Simulation summary

orthorhombic TiWCoPt (#47) | rev-vdW-DF2 | unit cell volume 55.99 Å³ | number of atoms in the cell 4 | volume per atom 14.00 Å³
tetragonal LaIr₂Sn₂ (#129) | GGA-PBE | unit cell volume 223.2 Å³ | number of atoms in the cell 10